Simulation summary

[r2SCAN meta-GGA] Mn2Ni3Si in P63/mmc: unit cell volume = 143.0 Å³, number of atoms in the cell = 12, volume per atom = 11.92 Å³
[r2SCAN+rVV10] K2SrUSe4 in P2/m: unit-cell volume (8 atoms) = 246.7 Å³
[DFT (PBEsol)] Ge₂ZrSiN₄ in I4̄, No. 82: unit cell volume = 223.9 Å³, number of formula units Z = 2, volume per atom = 13.99 Å³
[DFT (PBEsol)] BaPd₂Ga in Pmmn, No. 59: cell volume V = 182.8 Å³, number of atoms in the cell = 8, volume per atom = 22.84 Å³
[EAM (force field)] Pd₈AgAu in P2/m, No. 10: conventional cell volume (10 atoms) = 151.3 Å³, volume per atom = 15.13 Å³
[r2SCAN+SOC] LaOs2Ga2C in P4/mmm: cell volume = 96.96 Å³, number of formula units Z = 1
[r2SCAN meta-GGA] SrYCuSe₃ in P2₁/m, No. 11: volume of the unit cell (Z = 2) = 305.9 Å³
[PET-MAD-S 1.6 (machine-learned potential)] In4GaN4As in I-4m2: unit cell volume (Z = 2) = 332.9 Å³
[r2SCAN meta-GGA] NiAs-type PtBi: conventional cell volume = 92.04 Å³, number of formula units Z = 2
[r2SCAN+rVV10] Ni₂InSb₃ in P3, No. 143: conventional cell volume (78 atoms) = 1779 Å³, volume per atom = 22.81 Å³
[PET-OMAD-S+D3(BJ) (machine-learned potential)] Al₅NP₄ in R3m, No. 160: unit-cell volume (hexagonal axes) = 536.3 Å³, number of atoms in the cell = 30
[r2SCAN+U] CoAl₃O₆ in R3, No. 146: unit-cell volume (hexagonal axes, Z = 3) = 255.6 Å³, volume per atom = 8.520 Å³
[r2SCAN+rVV10] Ba₃AgFeS₅ in P1̄, No. 2: unit cell volume = 534.2 Å³, number of atoms in the cell = 20
[r2SCAN+U] Ba₂FeIrO₆ in P3̄m1, No. 164: cell volume (30 atoms) = 403.5 Å³
[r2SCAN meta-GGA] Mo₄Cr₄Re₄Si₂₃ in C2, No. 5: unit cell volume (70 atoms) = 898.1 Å³
[vdW-DF3-opt1] CuSbTe₂ in Cmmm, No. 65: cell volume V (8 atoms) = 199.3 Å³
[r2SCAN+rVV10] PdSiS in P2₁3, No. 198: unit cell volume (12 atoms) = 195.4 Å³
[PET-OMAD-S (machine-learned potential)] NaMgAs in P4/nmm, No. 129: unit cell volume (6 atoms) = 136.7 Å³, volume per atom = 22.78 Å³
[r2SCAN meta-GGA] Sc2V2O7 in Fd-3m: conventional cell volume = 909.0 Å³, number of formula units Z = 8
[DFT (PBEsol)] ordered In₀.₇₅Ga₀.₂₅Sb in P4̄3m, No. 215: volume of the unit cell (8 atoms) = 264.5 Å³
[DFT (PBE)] CsTe in Pnma, No. 62: unit cell volume (8 atoms) = 427.8 Å³
[CHGNet 0.3.0 (machine-learned potential)] Ba2SnPbO6 in Fm-3m: unit cell volume (Z = 4) = 627.7 Å³
[r2SCAN meta-GGA] Sc₂Ni₃Al in P6₃/mmc, No. 194: unit cell volume = 171.1 Å³, number of formula units Z = 2
[r2SCAN meta-GGA] SiBi in P6₃/mmc, No. 194: volume of the unit cell = 254.5 Å³, number of formula units Z = 4